Computed values

Calculations on Sc6GeS3 (C2/m, no. 12) with r2SCAN yield a unit cell volume (Z = 2) of 413.4 Å³ and a volume per atom of 20.67 Å³.